First-principles data

With r²SCAN+rVV10 with HSE06 band edges, we obtain for Te on Bi's site in La3Au3Bi4 (I-43d) (in the growth that favours it most) a formation energy (EF = Eg/2) of 0.45 eV.
With r²SCAN with HSE06 band edges, we obtain for the point defect P_As in ordered ZnSnAs0.5P1.5 (C2, monoclinic) (in the growth that favours it most) a formation energy (EF = Eg/2) of -0.04 eV.
With r²SCAN+rVV10 with HSE06 band edges, we obtain for Br on Te's site in Ga2Te5 (I4/m) (site 8h at 0.19 0.33 0, in the growth that favours it most) (remark: further charges may be stable) a formation energy (EF = Eg/2) of 0.84 eV.
With r²SCAN with HSE06 band edges, we obtain for Si on B's site in B2AsP (P-4m2) (in the growth that favours it most) (remark: further charges may be stable) a formation energy (EF = Eg/2) of 1.91 eV.